Simulation summary

## K4RhO5 (space group I4)
r2SCAN results
hole mass parallel to the c-axis: 42 m_0